Computed values

rhombohedral Cs₂K₂CdAsP (space group No. 160) by LDA -> unit cell volume (hexagonal axes, 21 atoms) 803.4 Å³